BaYCuTe₂Se (No. 63) was studied in r2SCAN+rVV10, where its Se a-axis RMS displacement at 298 K equals 0.094 Å, its b-axis RMS displacement of Se at 298 K equals 0.100 Å and its rms vibrational amplitude of selenium in the c direction at 298 K equals 0.084 Å.

U₃O₈(OH)₂ (No. 2) was studied in DFT-r2SCAN, where its U a-axis RMS displacement at 298 K equals 0.074 Å, its b-axis RMS displacement of U at 298 K equals 0.083 Å, its rms vibrational amplitude of uranium in the c direction at 298 K equals 0.086 Å, its O a-axis RMS displacement at 298 K equals 0.113 Å, its b-axis RMS displacement of O at 298 K equals 0.122 Å and its rms vibrational amplitude of oxygen in the c direction at 298 K equals 0.119 Å.

ZrW₂O₈ (No. 12) was studied in r2SCAN+rVV10, where its Zr a-axis RMS displacement at 298 K equals 0.091 Å, its b-axis RMS displacement of Zr at 298 K equals 0.074 Å, its rms vibrational amplitude of zirconium in the c direction at 298 K equals 0.107 Å, its W a-axis RMS displacement at 298 K equals 0.094 Å, its b-axis RMS displacement of W at 298 K equals 0.074 Å and its rms vibrational amplitude of tungsten in the c direction at 298 K equals 0.091 Å.

Ba2Zn2As2O (C2/m) was studied in DFT-r2SCAN, where its Ba a-axis RMS displacement at 298 K equals 0.097 Å, its b-axis RMS displacement of Ba at 298 K equals 0.105 Å, its rms vibrational amplitude of barium in the c direction at 298 K equals 0.102 Å, its Zn a-axis RMS displacement at 298 K equals 0.097 Å, its b-axis RMS displacement of Zn at 298 K equals 0.095 Å and its rms vibrational amplitude of zinc in the c direction at 298 K equals 0.113 Å.

KNa₂BO₃ (No. 59) was studied in DFT-r2SCAN, where its B a-axis RMS displacement at 298 K equals 0.094 Å, its b-axis RMS displacement of B at 298 K equals 0.097 Å, its rms vibrational amplitude of boron in the c direction at 298 K equals 0.094 Å, its O a-axis RMS displacement at 298 K equals 0.103 Å, its b-axis RMS displacement of O at 298 K equals 0.145 Å and its rms vibrational amplitude of oxygen in the c direction at 298 K equals 0.105 Å.

Within DFT-r2SCAN, ScRhSi (No. 62) is found to have a Si a-axis RMS displacement at 298 K of 0.070 Å, a b-axis RMS displacement of Si at 298 K of 0.065 Å and an rms vibrational amplitude of silicon in the c direction at 298 K of 0.078 Å.

La₂MgMnO₆ (No. 148) was studied in r2SCAN+U, where its rms vibrational amplitude of oxygen in the c direction at 298 K equals 0.100 Å and its O RMS displacement ⊥ c at 298 K equals 0.088 Å.

Within r2SCAN+rVV10, ScSbS3 (P21/m) is found to have a S a-axis RMS displacement at 298 K of 0.098 Å, a b-axis RMS displacement of S at 298 K of 0.096 Å and an rms vibrational amplitude of sulfur in the c direction at 298 K of 0.106 Å.

Within r2SCAN+rVV10, Mn2Ga2S5 (P-3m1) is found to have an rms vibrational amplitude of manganese in the c direction at 298 K of 0.125 Å, a Mn RMS displacement ⊥ c at 298 K of 0.122 Å, a Ga RMS displacement ⊥ c at 298 K of 0.097 Å and a S RMS displacement ⊥ c at 298 K of 0.103 Å.

Within r2SCAN+rVV10, CsScGeS₃ (No. 11) is found to have a Ge a-axis RMS displacement at 298 K of 0.124 Å, a b-axis RMS displacement of Ge at 298 K of 0.109 Å, an rms vibrational amplitude of germanium in the c direction at 298 K of 0.110 Å, a S a-axis RMS displacement at 298 K of 0.107 Å, a b-axis RMS displacement of S at 298 K of 0.095 Å and an rms vibrational amplitude of sulfur in the c direction at 298 K of 0.105 Å.

Within DFT-r2SCAN, CsIO₄ (No. 62) is found to have a Cs a-axis RMS displacement at 298 K of 0.190 Å, a b-axis RMS displacement of Cs at 298 K of 0.178 Å, an rms vibrational amplitude of cesium in the c direction at 298 K of 0.165 Å, an I a-axis RMS displacement at 298 K of 0.155 Å, a b-axis RMS displacement of I at 298 K of 0.172 Å and an rms vibrational amplitude of iodine in the c direction at 298 K of 0.151 Å.

Within r2SCAN+rVV10, SrTeO3·H2O (P21/c) is found to have a Te a-axis RMS displacement at 298 K of 0.095 Å, a b-axis RMS displacement of Te at 298 K of 0.101 Å, an rms vibrational amplitude of tellurium in the c direction at 298 K of 0.095 Å, an O a-axis RMS displacement at 298 K of 0.131 Å, a b-axis RMS displacement of O at 298 K of 0.155 Å and an rms vibrational amplitude of oxygen in the c direction at 298 K of 0.119 Å.

Ba₃BAsS₇ (No. 62) was studied in r2SCAN+rVV10, where its Ba a-axis RMS displacement at 298 K equals 0.117 Å, its b-axis RMS displacement of Ba at 298 K equals 0.131 Å, its rms vibrational amplitude of barium in the c direction at 298 K equals 0.112 Å, its B a-axis RMS displacement at 298 K equals 0.109 Å, its b-axis RMS displacement of B at 298 K equals 0.117 Å and its rms vibrational amplitude of boron in the c direction at 298 K equals 0.107 Å.

CuCo₃Sn₂S₈ (No. 44) was studied in DFT-r2SCAN, where its Cu a-axis RMS displacement at 298 K equals 0.099 Å, its b-axis RMS displacement of Cu at 298 K equals 0.111 Å, its rms vibrational amplitude of copper in the c direction at 298 K equals 0.102 Å, its Co a-axis RMS displacement at 298 K equals 0.076 Å, its b-axis RMS displacement of Co at 298 K equals 0.075 Å and its rms vibrational amplitude of cobalt in the c direction at 298 K equals 0.074 Å.

Na2S2O3 (P21/c) was studied in DFT-r2SCAN, where its Na a-axis RMS displacement at 298 K equals 0.150 Å, its b-axis RMS displacement of Na at 298 K equals 0.150 Å, its rms vibrational amplitude of sodium in the c direction at 298 K equals 0.135 Å, its S a-axis RMS displacement at 298 K equals 0.117 Å, its b-axis RMS displacement of S at 298 K equals 0.126 Å and its rms vibrational amplitude of sulfur in the c direction at 298 K equals 0.121 Å.

Within r2SCAN+U, V3Si2O8 (Pc) is found to have an O a-axis RMS displacement at 298 K of 0.070 Å, a b-axis RMS displacement of O at 298 K of 0.068 Å and an rms vibrational amplitude of oxygen in the c direction at 298 K of 0.069 Å.

Within r2SCAN+rVV10, GeSb₂Te₄ (No. 160) is found to have an rms vibrational amplitude of germanium in the c direction at 298 K of 0.123 Å, a Ge RMS displacement ⊥ c at 298 K of 0.122 Å, an rms vibrational amplitude of antimony in the c direction at 298 K of 0.143 Å, a Sb RMS displacement ⊥ c at 298 K of 0.114 Å, an rms vibrational amplitude of tellurium in the c direction at 298 K of 0.112 Å and a Te RMS displacement ⊥ c at 298 K of 0.110 Å.

Within DFT-r2SCAN, Sc₃O₂F₅ (No. 62) is found to have a Sc a-axis RMS displacement at 298 K of 0.061 Å, a b-axis RMS displacement of Sc at 298 K of 0.072 Å, an rms vibrational amplitude of scandium in the c direction at 298 K of 0.063 Å, an O a-axis RMS displacement at 298 K of 0.065 Å, a b-axis RMS displacement of O at 298 K of 0.073 Å and an rms vibrational amplitude of oxygen in the c direction at 298 K of 0.072 Å.

Within r2SCAN+rVV10, MgCdTe2 (P-4m2) is found to have an rms vibrational amplitude of magnesium in the c direction at 298 K of 0.143 Å, a Mg RMS displacement ⊥ c at 298 K of 0.144 Å, an rms vibrational amplitude of cadmium in the c direction at 298 K of 0.154 Å, a Cd RMS displacement ⊥ c at 298 K of 0.150 Å, an rms vibrational amplitude of tellurium in the c direction at 298 K of 0.131 Å and a Te RMS displacement ⊥ c at 298 K of 0.131 Å.

MgTi2O5 (Cmc21) was studied in DFT-r2SCAN, where its Mg a-axis RMS displacement at 298 K equals 0.067 Å, its b-axis RMS displacement of Mg at 298 K equals 0.068 Å, its rms vibrational amplitude of magnesium in the c direction at 298 K equals 0.082 Å, its Ti a-axis RMS displacement at 298 K equals 0.064 Å, its b-axis RMS displacement of Ti at 298 K equals 0.069 Å and its rms vibrational amplitude of titanium in the c direction at 298 K equals 0.064 Å.

Within DFT-r2SCAN, wurtz-stannite Ag₂CdGeS₄ is found to have an Ag a-axis RMS displacement at 298 K of 0.206 Å, a b-axis RMS displacement of Ag at 298 K of 0.175 Å, an rms vibrational amplitude of silver in the c direction at 298 K of 0.169 Å, a Cd a-axis RMS displacement at 298 K of 0.140 Å, a b-axis RMS displacement of Cd at 298 K of 0.151 Å and an rms vibrational amplitude of cadmium in the c direction at 298 K of 0.146 Å.

CdZnO2 (P-4m2) was studied in DFT-r2SCAN, where its rms vibrational amplitude of cadmium in the c direction at 298 K equals 0.109 Å, its Cd RMS displacement ⊥ c at 298 K equals 0.113 Å, its rms vibrational amplitude of zinc in the c direction at 298 K equals 0.106 Å, its Zn RMS displacement ⊥ c at 298 K equals 0.103 Å, its rms vibrational amplitude of oxygen in the c direction at 298 K equals 0.107 Å and its O RMS displacement ⊥ c at 298 K equals 0.104 Å.

Within r2SCAN+U, SrZnNiF₆ (No. 163) is found to have an rms vibrational amplitude of fluorine in the c direction at 298 K of 0.134 Å and a F RMS displacement ⊥ c at 298 K of 0.123 Å.

Within DFT-r2SCAN, RbHo₂Cu₃S₅ (No. 63) is found to have a Rb a-axis RMS displacement at 298 K of 0.128 Å, a b-axis RMS displacement of Rb at 298 K of 0.118 Å, an rms vibrational amplitude of rubidium in the c direction at 298 K of 0.117 Å, a Ho a-axis RMS displacement at 298 K of 0.081 Å, a b-axis RMS displacement of Ho at 298 K of 0.092 Å and an rms vibrational amplitude of holmium in the c direction at 298 K of 0.080 Å.

LuCu₂Si₂ (No. 139) was studied in DFT-r2SCAN, where its rms vibrational amplitude of lutetium in the c direction at 298 K equals 0.081 Å, its Lu RMS displacement ⊥ c at 298 K equals 0.069 Å, its rms vibrational amplitude of copper in the c direction at 298 K equals 0.080 Å, its Cu RMS displacement ⊥ c at 298 K equals 0.081 Å, its rms vibrational amplitude of silicon in the c direction at 298 K equals 0.069 Å and its Si RMS displacement ⊥ c at 298 K equals 0.073 Å.

Within r2SCAN+rVV10, BaSr₃Bi₂O (No. 107) is found to have an rms vibrational amplitude of oxygen in the c direction at 298 K of 0.133 Å and an O RMS displacement ⊥ c at 298 K of 0.092 Å.

BaCe2O4 (Pnma) was studied in r2SCAN+U, where its O a-axis RMS displacement at 298 K equals 0.105 Å, its b-axis RMS displacement of O at 298 K equals 0.089 Å and its rms vibrational amplitude of oxygen in the c direction at 298 K equals 0.099 Å.

Within r2SCAN+rVV10, AgGaSiSe₄ (No. 82) is found to have an rms vibrational amplitude of selenium in the c direction at 298 K of 0.112 Å and a Se RMS displacement ⊥ c at 298 K of 0.107 Å.

chalcopyrite MgSiP₂ was studied in DFT-r2SCAN, where its rms vibrational amplitude of magnesium in the c direction at 298 K equals 0.119 Å, its Mg RMS displacement ⊥ c at 298 K equals 0.099 Å, its rms vibrational amplitude of silicon in the c direction at 298 K equals 0.082 Å, its Si RMS displacement ⊥ c at 298 K equals 0.082 Å, its rms vibrational amplitude of phosphorus in the c direction at 298 K equals 0.094 Å and its P RMS displacement ⊥ c at 298 K equals 0.085 Å.

Within DFT-r2SCAN, Mg₅ZnO₆ (No. 12) is found to have a Mg a-axis RMS displacement at 298 K of 0.064 Å, a b-axis RMS displacement of Mg at 298 K of 0.064 Å, an rms vibrational amplitude of magnesium in the c direction at 298 K of 0.064 Å, a Zn a-axis RMS displacement at 298 K of 0.068 Å, a b-axis RMS displacement of Zn at 298 K of 0.067 Å and an rms vibrational amplitude of zinc in the c direction at 298 K of 0.067 Å.

Within r2SCAN+U, FeGe(BO₃)₂ (No. 2) is found to have a Fe a-axis RMS displacement at 298 K of 0.069 Å, a b-axis RMS displacement of Fe at 298 K of 0.070 Å, an rms vibrational amplitude of iron in the c direction at 298 K of 0.069 Å, a Ge a-axis RMS displacement at 298 K of 0.053 Å, a b-axis RMS displacement of Ge at 298 K of 0.053 Å and an rms vibrational amplitude of germanium in the c direction at 298 K of 0.059 Å.

Within DFT-r2SCAN, CuScOSe (P4/nmm) is found to have an rms vibrational amplitude of copper in the c direction at 298 K of 0.137 Å, a Cu RMS displacement ⊥ c at 298 K of 0.127 Å, an rms vibrational amplitude of scandium in the c direction at 298 K of 0.089 Å, a Sc RMS displacement ⊥ c at 298 K of 0.079 Å, an rms vibrational amplitude of oxygen in the c direction at 298 K of 0.095 Å and an O RMS displacement ⊥ c at 298 K of 0.073 Å.